Simulation summary

Ti₄Mo₃Pd in Pmmm, No. 47; DFT-r2SCAN; spectral extent of optical hyperbolicity: 0.00 eV; mean imaginary dielectric constant ε₂ due to interband transitions at wavelengths of 800 to 2500 nm: 49
InZr₂S₄ in P2/m, No. 10; r2SCAN+rVV10; spectral extent of optical hyperbolicity: 0.47 eV; mean imaginary dielectric constant ε₂ due to interband transitions at wavelengths of 800 to 2500 nm: 1.4
HfTiZnC in R3m; DFT-r2SCAN; spectral extent of optical hyperbolicity: 0.00 eV; mean imaginary dielectric constant ε₂ due to interband transitions at wavelengths of 800 to 2500 nm: 29
CaLa₃Zn₃ in Cmmm, No. 65; DFT-r2SCAN; spectral extent of optical hyperbolicity: 0.00 eV; mean imaginary dielectric constant ε₂ due to interband transitions at wavelengths of 800 to 2500 nm: 45